Calculated properties

1. ordered Hf0.5Zr0.5O2 in Pc, monoclinic, substitutional Sr on the Hf site, atomically ordered alloy: HSE06 (remark: the host may rearrange around Sr_Hf(+1)) (0/+1) level relative to the valence band maximum 0.70 eV, (0/+1) level's depth below the conduction band minimum 4.89 eV
2. BeTe in F-43m, cubic, H interstitial, growth conditions giving the lowest defect formation energy: r²SCAN with HSE06 band edges defect formation energy at the valence band maximum (q = +1) 1.49 eV, defect formation energy at the valence band maximum (q = -1) 3.36 eV
3. PtNi6 in R-3m, rhombohedral: PBEsol density of electronic states g(E) within roughly 0.2 eV on either side of the Fermi level 1.639 states/eV per atom, degree of spin polarisation around EF -78.14 %, largest on-site spin moment 0.714 μ_B
4. Zn2VO4 in Imma: r2SCAN calculated band-gap energy 0.76 eV
5. hafnon (HfSiO4), As interstitial: HSE06 (-1/0) level relative to the valence band maximum 4.23 eV, (-1/0) level's depth below the conduction band minimum 3.00 eV, (-3/-1) level relative to the valence band maximum 5.02 eV, (-3/-1) level's depth below the conduction band minimum 2.21 eV
6. AlP0.9375As0.0625/Al0.75Ga0.25As0.0625P0.9375 heterojunction on GaAs(110): HSE06 with spin–orbit coupling conduction band discontinuity ΔEc (positive if higher in Al0.75Ga0.25As0.0625P0.9375) 0.128 eV, valence band discontinuity ΔEv (positive if higher in AlP0.9375As0.0625) -0.143 eV, calculated energy gap of AlP0.9375As0.0625 2.02 eV, calculated energy gap of Al0.75Ga0.25As0.0625P0.9375 2.00 eV
7. LaAlO3 in R-3c, Zr migration by the interstitial mechanism, rhombohedral, charge +2, unpaired electrons: 2: r2SCAN (remark: In HSE06 the form with 0 unpaired electrons is 0.20 eV lower, and its own barrier is 2.22 eV) 3D migration barrier 1.64 eV
8. Cs3Y3USe8 in R-3m: r²SCAN+rVV10 electric field gradient (EFG) Vzz at cesium nuclei -13.0 ×10²¹ V/m², EFG asymmetry parameter η at the Cs site 0.50, magnitude of CQ(Cs) 1.08 MHz, highest Cs NQR frequency 0.225 MHz, electric field gradient (EFG) Vzz at yttrium nuclei 1.70 ×10²¹ V/m², EFG asymmetry parameter η at the Y site 0.19
9. Sr2PdPt3In4 in P-4m2, tetragonal: r2SCAN interband part of Im ε(ω) at a photon energy of 0.5 eV 88, interband part of Im ε(ω) at a photon energy of 0.75 eV 53, interband part of Im ε(ω) at a photon energy of 1 eV 38, interband part of Im ε(ω) at a photon energy of 1.25 eV 23, interband part of Im ε(ω) at a photon energy of 1.5 eV 17, interband part of Im ε(ω) at a photon energy of 2 eV 12
10. Ba3Nb2MoO9 in P-3m1, trigonal: HSE06 calculated single-spin-channel band gap 1.77 eV
11. ThFe2Ge2 in I4/mmm, tetragonal: r2SCAN 6d orbital population per Th atom (occupied states) 2.9, centre of gravity of the occupied Th 6d states with respect to the Fermi energy -2.92 eV, 5f orbital population per Th atom (occupied states) 0.5, centre of gravity of the occupied Th 5f states with respect to the Fermi energy -1.97 eV, 3d orbital population per Fe atom (occupied states) 6.7, centre of gravity of the occupied Fe 3d states with respect to the Fermi energy -2.73 eV
12. ZrNbAs in I4/mmm: r2SCAN electronic density of states at the Fermi level N(EF) 0.49 per eV per atom
13. Al2GeSe in I-42d, tetragonal, antisite Ge on the Al sublattice, growth conditions giving the lowest defect formation energy: r²SCAN with HSE06 band edges defect formation energy at the valence band maximum (q = +1) 0.32 eV, defect formation energy at the valence band maximum (q = -1) 3.18 eV
14. Ca3Cr2H12 in P-3m1, trigonal: r2SCAN E(VB) − E(VB−1) in the spin channel of the valence-band maximum 0.01 eV
15. KNaBi2Cl8 in P2/m, monoclinic: r²SCAN+rVV10 energy above the convex hull 54 meV per atom, cohesion energy 3.00 eV/atom, density 3.55 g/cm³, ΔHf (incl. SOC) -1.457 eV/atom
16. beta-RbNdMo2O8, substitutional Zr on the Nd site, growth conditions giving the lowest defect formation energy: r²SCAN with HSE06 band edges (remark: further charges may be stable) defect formation energy at the valence band maximum (q = +1) -2.81 eV, defect formation energy at the valence band maximum (q = 0) 1.51 eV
17. RbBiGe2Cl8 in P-1, triclinic: r²SCAN+rVV10 Bader volume averaged over Rb sites 28.2 Å^3, Bader volume averaged over Bi sites 20.6 Å^3, Bader volume averaged over Ge sites 20.6 Å^3, Bader volume averaged over Cl sites 32.2 Å^3
18. Sc2HfTe4 in Cmmm, orthorhombic: r²SCAN-L E_f -1.15 eV/atom
19. La3Pt4 in R-3, rhombohedral: r²SCAN+D4, from the optical spectrum Drude plasma energy ħω_p 2.48 eV
20. BiMgRuO6 in P-31c: r2SCAN total magnetic moment per atom 0.00 Bohr magnetons per atom
21. CsCmSiS4 in Pnma: r²SCAN+rVV10 3p orbital population per S atom (occupied states) 4.7, centre of gravity of the occupied S 3p states with respect to the top of the valence band -1.88 eV
22. TiReSi in P-62m, hexagonal: r²SCAN+DMFT at 600 K with a fixed double counting, paramagnetic DMFT gap in the paramagnetic phase 0.0 eV, effective mass enhancement from dynamical mean-field theory 1.06, instantaneous local moment from dynamical mean-field theory 1.559 μ_B, long-lived local magnetic moment (DMFT) 0.05 μ_B
23. Cu2GaBSe4 in I-4, tetragonal: r2SCAN electronic contribution to the dielectric constant 9.01, phonon contribution to the static permittivity 1.92, refractive index n 3.00, optical birefringence 0.013, sub-gap reflectivity R 0.250, electronic dipole polarizability 26.8 Å³ per formula unit
24. Ca3AgAl8 in R3m: r2SCAN distance between nearest aluminum atoms 2.76 angstrom, closest Ag–Al contact distance 2.83 angstrom, closest Ca–Al contact distance 3.21 angstrom